{"compound": "chalcopyrite-type ZnSiP2", "system": "Al atom occupying a Zn lattice site (AlZn), defect formation energy minimized over growth conditions", "method": "r²SCAN with HSE06 band edges", "formation energy ΔE_f with the Fermi level at the center of the bandgap [eV]": 0.02}